DFT (r2SCAN) gives lanthanum yttrium oxide (P21/m) an average linear thermal expansion coefficient at 300 K of 8.6 10⁻⁶/K, an average linear CTE (300–1000 K) of 9.6 10⁻⁶/K, a direction-averaged linear thermal expansivity at 300 K from a full quasi-harmonic calculation of 9.1 10⁻⁶/K, a Grüneisen parameter γ at 300 K of 1.13, a (∂P/∂T)_V at 300 K of 2.1 MPa/K and a ZPE-induced relative change in equilibrium volume of 0.57 % of volume. Experimentally, LaYO3 (Pnma) has a linear thermal expansion coefficient of 11.4 10⁻⁶/K (doped with 10 mol% Sr, moist air, dilatometry).

DFT (r2SCAN) predicts that löllingite (iron diarsenide) has an average linear thermal expansion coefficient at 300 K of 7.8 10⁻⁶/K, an average linear CTE (300–1000 K) of 8.4 10⁻⁶/K, a direction-averaged linear thermal expansivity at 300 K from a full quasi-harmonic calculation of 8.1 10⁻⁶/K, a Grüneisen parameter γ at 300 K of 1.38, a (∂P/∂T)_V at 300 K of 3.4 MPa/K and a ZPE-induced relative change in equilibrium volume of 0.45 % of volume.

r2SCAN+U predicts that α-bismuth ferrite has an average linear thermal expansion coefficient at 300 K of 9.0 10⁻⁶/K, an average linear CTE (300–1000 K) of 9.9 10⁻⁶/K, a direction-averaged linear thermal expansivity at 300 K from a full quasi-harmonic calculation of 9.9 10⁻⁶/K, a Grüneisen parameter γ at 300 K of 1.03, a (∂P/∂T)_V at 300 K of 2.8 MPa/K and a ZPE-induced relative change in equilibrium volume of 0.48 % of volume. In the lab, BiFeO3 (R3c) shows a linear thermal expansion coefficient of 19 10⁻⁶/K (out-of-plane, polycrystalline film under in-plane compressive stress from Si substrate, XRD lattice spacing).

DFT (r2SCAN) gives ordered Ba0.5Sr0.5O (R-3m) an average linear thermal expansion coefficient at 300 K of 13.8 10⁻⁶/K, an average linear CTE (300–1000 K) of 14.5 10⁻⁶/K, a direction-averaged linear thermal expansivity at 300 K from a full quasi-harmonic calculation of 14.9 10⁻⁶/K, a Grüneisen parameter γ at 300 K of 1.70, a (∂P/∂T)_V at 300 K of 3.4 MPa/K and a ZPE-induced relative change in equilibrium volume of 0.58 % of volume.

DFT (r2SCAN) predicts that Zr5Ge3 (P63/mcm) has an average linear thermal expansion coefficient at 300 K of 7.8 10⁻⁶/K, an average linear CTE (300–1000 K) of 8.2 10⁻⁶/K, a direction-averaged linear thermal expansivity at 300 K from a full quasi-harmonic calculation of 8.1 10⁻⁶/K, an electronic thermal expansion coefficient αel of 0.1 10⁻⁶/K, a Grüneisen parameter γ at 300 K of 1.49 and a (∂P/∂T)_V at 300 K of 3.0 MPa/K.

DFT (r2SCAN) predicts that orthorhombic dimolybdenum carbide has an average linear thermal expansion coefficient at 300 K of 5.2 10⁻⁶/K, an average linear CTE (300–1000 K) of 6.1 10⁻⁶/K, a direction-averaged linear thermal expansivity at 300 K from a full quasi-harmonic calculation of 5.3 10⁻⁶/K, an electronic thermal expansion coefficient αel of 0.1 10⁻⁶/K, a Grüneisen parameter γ at 300 K of 1.76 and a (∂P/∂T)_V at 300 K of 4.7 MPa/K. Experiment gives Mo2C (Pbcn) a linear thermal expansion coefficient of 7.8 10⁻⁶/K (β, orthorhombic).

DFT (r2SCAN) gives V2Co21B6 (Fm-3m) an average linear thermal expansion coefficient at 300 K of 9.3 10⁻⁶/K, an average linear CTE (300–1000 K) of 10.5 10⁻⁶/K, a direction-averaged linear thermal expansivity at 300 K from a full quasi-harmonic calculation of 9.7 10⁻⁶/K, a Grüneisen parameter γ at 300 K of 1.74, a (∂P/∂T)_V at 300 K of 6.5 MPa/K and a ZPE-induced relative change in equilibrium volume of 0.68 % of volume.

DFT (r2SCAN) gives ε-Ti2N (P42/mnm) an average linear thermal expansion coefficient at 300 K of 5.7 10⁻⁶/K, an average linear CTE (300–1000 K) of 7.1 10⁻⁶/K, a direction-averaged linear thermal expansivity at 300 K from a full quasi-harmonic calculation of 5.9 10⁻⁶/K, an electronic thermal expansion coefficient αel of 0.1 10⁻⁶/K, a Grüneisen parameter γ at 300 K of 1.38 and a (∂P/∂T)_V at 300 K of 3.6 MPa/K.